Task: estimate the Boltzmann equation in PET-MAD, on a structure that the potential relaxed and DFT didn't result for BeGa2O4 in I-42d (temperature: 300).
Answer: mean lattice thermal conductivity at 300 K by the Boltzmann equation in a learned potential 24.49 W/(m K), lattice thermal conductivity in its best direction at 300 K by the Boltzmann equation in a learned potential 26.80 W/(m K), lattice thermal conductivity in its worst direction at 300 K by the Boltzmann equation in a learned potential 23.34 W/(m K), ratio of the best direction's lattice thermal conductivity to the worst's at 300 K by the Boltzmann equation in a learned potential 1.15, mean lattice thermal conductivity with one isotope of each element at 300 K by the Boltzmann equation in a learned potential 24.98 W/(m K) and mean width of the phonons, as a share of their frequency, at 300 K by the Boltzmann equation in a learned potential 0.61 %

Task: estimate the Boltzmann equation in PET-MAD, on a structure that the potential relaxed and DFT didn't result for In5As3P2 in C2 (temperature: 300).
Answer: mean lattice thermal conductivity at 300 K by the Boltzmann equation in a learned potential 28.65 W/(m K), lattice thermal conductivity in its best direction at 300 K by the Boltzmann equation in a learned potential 31.12 W/(m K), lattice thermal conductivity in its worst direction at 300 K by the Boltzmann equation in a learned potential 25.19 W/(m K), ratio of the best direction's lattice thermal conductivity to the worst's at 300 K by the Boltzmann equation in a learned potential 1.23, mean lattice thermal conductivity with one isotope of each element at 300 K by the Boltzmann equation in a learned potential 28.70 W/(m K) and mean width of the phonons, as a share of their frequency, at 300 K by the Boltzmann equation in a learned potential 1.05 %

Task: estimate the Boltzmann equation in PET-OMat, on a structure that the potential relaxed and DFT didn't result for MgNiO2 in R-3m (temperature: 300).
Answer: mean lattice thermal conductivity at 300 K by the Boltzmann equation in a learned potential 15.01 W/(m K), lattice thermal conductivity in its best direction at 300 K by the Boltzmann equation in a learned potential 17.35 W/(m K), lattice thermal conductivity in its worst direction at 300 K by the Boltzmann equation in a learned potential 10.34 W/(m K), ratio of the best direction's lattice thermal conductivity to the worst's at 300 K by the Boltzmann equation in a learned potential 1.68, mean lattice thermal conductivity with one isotope of each element at 300 K by the Boltzmann equation in a learned potential 15.71 W/(m K) and mean width of the phonons, as a share of their frequency, at 300 K by the Boltzmann equation in a learned potential 1.33 %

Q: What does Boltzmann equation in PET-OMat, on a structure that the potential relaxed and DFT didn't give for CuCdAuSiTe4 in I-4 (temperature: 300)?
A: The mean lattice thermal conductivity at 300 K by the Boltzmann equation in a learned potential is 0.48 W/(m K), the lattice thermal conductivity in its best direction at 300 K by the Boltzmann equation in a learned potential is 0.50 W/(m K), the lattice thermal conductivity in its worst direction at 300 K by the Boltzmann equation in a learned potential is 0.43 W/(m K), the ratio of the best direction's lattice thermal conductivity to the worst's at 300 K by the Boltzmann equation in a learned potential is 1.17, the mean lattice thermal conductivity with one isotope of each element at 300 K by the Boltzmann equation in a learned potential is 0.48 W/(m K) and the mean width of the phonons, as a share of their frequency, at 300 K by the Boltzmann equation in a learned potential is 7.58 %.